Simulation summary

[r²SCAN] NbCoGe(1 1 0) surface in F-43m, cubic, slab thickness = 14.0 Å (remark: doubtful: the gap is so narrow that the bands may be crossed or inverted): calculated electronic band gap = 0.14 eV
[r2SCAN with spin–orbit coupling] Nb2Co2Pd in P4/mbm: m_orb(Co) for M ∥ a = 0.029 μ_B
[r²SCAN] ScVO4 in P2/c, monoclinic: strongest IR peak position = 734 cm-1, highest infrared intensity among the vibrational modes = 1525 km/mol, infrared intensity sum = 8585 km/mol, largest ωLO among the polar modes = 913 cm-1
[r2SCAN with spin–orbit coupling] YMoB4 in Pbam, orthorhombic (remark: The undoped crystal's own electrons and holes change the coefficient by 10 μV/K or more up to 10¹⁸ per cm³ at 300 K, up to 10¹⁹ at 600 K and up to 10²⁰ at 900 K, and the second set's often at heavier doping and lower temperature too. Those values, of which some even have their sign reversed, hang on the gap, and on giving electrons and holes the same relaxation time. r2SCAN usually makes a gap too narrow. HSE06 gives these bands a gap of 0.54 eV): thermoelectric power of the undoped crystal parallel to the a axis at room temperature = -166 uV/K, thermoelectric power of the undoped crystal parallel to the a axis at 600 K = -155 uV/K, thermoelectric power of the undoped crystal parallel to the a axis at 900 K = -147 uV/K, Sb (undoped, 300 K) = -370 uV/K, Sb (undoped, 600 K) = -302 uV/K, Sb (undoped, 900 K) = -233 uV/K
[PBEsol with spin–orbit coupling] ZrCuSn2 in P4/nmm: plasma frequency along the a axis = 4.5 eV, Drude plasma energy ħω_p in the c direction = 3.5 eV
[r²SCAN] Ag2Zn5Al in Pbam, orthorhombic: Ag 4d orbital occupancy per atom = 9.8, normalized first moment of the occupied Ag 4d projected density of states about EF = -5.84 eV, Zn 3d orbital occupancy per atom = 10, normalized first moment of the occupied Zn 3d projected density of states about EF = -8.01 eV, Al 3p orbital occupancy per atom = 3.3, normalized first moment of the occupied Al 3p projected density of states about EF = -4.04 eV
[r²SCAN] LaGaV2O8 in P-3m1: energy separation ΔE to the next valence band = 0.25 eV
[the Bethe-Salpeter equation (on r2SCAN's bands)] Si3F10 in P1, triclinic: S1 exciton binding energy (BSE) = 2.019 eV, splitting between the lowest singlet and the lowest bright exciton = 0.000 meV, energy difference ΔE between the first non-dark singlet state and the lowest singlet state = 0.000 meV, total oscillator strength density of the lowest-lying bright exciton = 0.96 per nm³, oscillator strength of the first bright exciton along its strongest polarization direction = 2.9 per nm³, exciton singlet–triplet splitting = 401.3 meV
[a dielectric-dependent hybrid with spin–orbit coupling] β-Al1.25In0.25Ga0.5O3/β-Ga2O3 on β-Ga2O3(−201): CBO (β-Ga2O3 relative to β-Al1.25In0.25Ga0.5O3) = -0.778 eV, calculated energy gap of β-Al1.25In0.25Ga0.5O3 = 5.958 eV, calculated energy gap of β-Ga2O3 = 5.050 eV
[r²SCAN] Er5Ni2Te2 in Cmcm, orthorhombic (remark: metallic, and in good metals electrons carry most of the heat): Pugh's ratio B/G = 2.03, longitudinal speed of sound = 3.40 km/s, shear wave velocity = 1.85 km/s, Debye sound velocity vD = 2.07 km/s, TD = 213 K, minimum lattice thermal conductivity κ_min = 0.47 W/m·K
[r²SCAN] Co5Zn3 in Cmmm: magnetic polarization J = 1.05 T, spin polarization at the Fermi level = -39 %
[HSE] Ba3AlSn2O9 in P-3m1, trigonal: magnitude of the largest O magnetic moment within atomic spheres = 0.15 μ_B
[vdW-DF] LiScPb2O6 in R3, rhombohedral: volume = 13.7 Å³ per atom
[r²SCAN] ordered Cd0.5Zn0.5O in I-42d, tetragonal: Cd 4d orbital occupancy per atom = 9.9, centre of gravity of the occupied Cd 4d states with respect to the top of the valence band = -6.94 eV, Zn 3d orbital occupancy per atom = 9.9, centre of gravity of the occupied Zn 3d states with respect to the top of the valence band = -4.46 eV, O 2p orbital occupancy per atom = 5.4, centre of gravity of the occupied O 2p states with respect to the top of the valence band = -2.58 eV
[r2SCAN+U] MnAsO4 in Cmmm, orthorhombic: AFM ordering temperature (TN) = 76 K, TMF = 219 K, ΘCW = -258 K
[r²SCAN] Ba2SrTeO6 in Fm-3m, cubic: E above hull = 8 meV per atom, cohesive energy = 5.07 eV/atom, ρ_calc = 6.11 g/cm^3, formation enthalpy with spin-orbit coupling = -2.547 eV/atom
[r2SCAN+rVV10] amorphous GeSbTe (atomic ratio Ge:Sb:Te = 25:25:50) (remark: a learned potential made the glass): density d = 5.77 g/cm^3
[HSE] Sr4Hf3SnO12(0 0 1) surface in P-1, triclinic, top layer 2 O, then 2 Hf, from the bulk band edges: surface ionization potential (IP) = 6.72 eV
[r2SCAN with HSE06 band edges] cubic Y2O3 in Ia-3, cubic, arsenic at the yttrium position, at (0, 0, 0), Wyckoff 8a: trap level Et − Ev (0/2+) = 2.49 eV, trap depth Ec − Et (0/2+) = 3.17 eV, trap level Et − Ev (2-/0) = 4.38 eV, trap depth Ec − Et (2-/0) = 1.28 eV
[r²SCAN] Hf4MnZn3 in P4/mmm: electronic DOS at the Fermi energy = 0.36 per eV per atom
[r2SCAN with HSE06 band edges] a-Al2O3 with an Ag3Ni metal gate (remark: a learned potential made the glass; doubtful): barrier height ΦBp = 4.20 eV
[HSE] CaLa2TiO6(1 1 1) surface in P21/c, monoclinic, top layer O, then O and 2 O, from the bulk band edges: surface EA = 1.73 eV
[r²SCAN] Co6Ni8CuGa(1 1 0) surface in I4/mmm, tetragonal: surface formation energy = 2.26 J/m^2
[EAM (force field)] Au5Ag in Cmmm, +1% uniaxial strain along [010]: softest optical mode frequency at q = 0 (negative if unstable) = 69.50 cm-1